Calculated properties

Sc₂InGaN₄ (R3̄m) was studied in DFT (PBEsol), where its conventional cell volume (hexagonal axes, 24 atoms) equals 265.4 Å³ and its volume per atom equals 11.06 Å³.

La₂Rh (R3̄m) was studied in DFT (PBEsol), where its conventional cell volume (hexagonal axes) equals 264.5 Å³ and its number of atoms in the cell equals 9.

NiAs-type MgTe (P63/mmc) was studied in DFT (PBE), where its conventional cell volume (Z = 2) equals 106.8 Å³ and its volume per atom equals 26.69 Å³.

V₁₀NiPt (P1̄) was studied in r2SCAN meta-GGA, where its conventional cell volume equals 157.2 Å³ and its number of atoms in the cell equals 12.

Al₃BN₂P₂ (P4̄m2) was studied in AM05, where its conventional cell volume (Z = 1) equals 102.7 Å³.

Within r2SCAN meta-GGA, Sc₂AuSe (R3̄m) is found to have a conventional cell volume (hexagonal axes, Z = 3) of 252.4 Å³ and a volume per atom of 21.03 Å³.

Within r2SCAN meta-GGA, PdSe₂ (Pa3̄) is found to have a conventional cell volume (Z = 4) of 242.6 Å³.

KRb₃In₄Pb₂Sn₂ (I4mm) was studied in DFT (PBEsol), where its conventional cell volume equals 839.8 Å³ and its number of formula units Z equals 2.

Within r2SCAN meta-GGA, Hf₃RhCo₂ (Cmmm) is found to have a conventional cell volume of 190.8 Å³ and a number of atoms in the cell of 12.

AuAg₂Zn (I4̄m2) was studied in optB86b-vdW, where its conventional cell volume equals 132.1 Å³ and its number of formula units Z equals 2.

NiB (P6₃/mmc) was studied in DFT-LDA, where its conventional cell volume (Z = 2) equals 32.48 Å³ and its volume per atom equals 8.119 Å³.

Within r2SCAN meta-GGA, Ta₄Mo₃S₁₄ (R3) is found to have a conventional cell volume (hexagonal axes) of 1242 Å³ and a number of atoms in the cell of 63.

Within PBE+U, GaVO₄ (P3₁21) is found to have a conventional cell volume (18 atoms) of 309.1 Å³.

orthorhombic MnAl₆ was studied in PET-OMat-S (machine-learned potential), where its conventional cell volume equals 428.2 Å³ and its number of atoms in the cell equals 28.

Within MACE-MPA-0 (machine-learned potential), Ni₃SSe₂ (Cmcm) is found to have a conventional cell volume (Z = 4) of 408.9 Å³ and a volume per atom of 17.04 Å³.

CeAu₂ZnGe (I4mm) was studied in r2SCAN meta-GGA, where its conventional cell volume (10 atoms) equals 202.9 Å³.

Within r2SCAN meta-GGA, Pd₃Au₅ (Cmmm) is found to have a conventional cell volume of 263.8 Å³ and a number of formula units Z of 2.

Within r²SCANh, FeSi-type PdGa is found to have a conventional cell volume of 117.0 Å³ and a number of atoms in the cell of 8.

Within r2SCAN meta-GGA, Cr₅Al (C2/m) is found to have a conventional cell volume of 141.3 Å³, a number of formula units Z of 2 and a volume per atom of 11.77 Å³.

Within DFT (PBEsol), Si₃C (R3m) is found to have a conventional cell volume (hexagonal axes, 12 atoms) of 170.2 Å³ and a volume per atom of 14.19 Å³.

Within GFN1-xTB (tight binding), NbPtS₄ (P2/m) (remark: doubtful: it relaxed to a cell whose proportions differ from the given one's by over 8%) is found to have a conventional cell volume (Z = 1) of 97.89 Å³.

TiV₂Au (F4̄3m) was studied in vdW-DF-C09, where its conventional cell volume (16 atoms) equals 234.2 Å³ and its volume per atom equals 14.64 Å³.

NaVP₂S₆ (Fdd2) was studied in r2SCAN meta-GGA, where its conventional cell volume equals 1908 Å³, its number of atoms in the cell equals 80 and its volume per atom equals 23.85 Å³.

Zn₃SiSb₂Te₂ (P4̄m2) was studied in r²SCAN+rVV10, where its conventional cell volume (Z = 1) equals 221.0 Å³.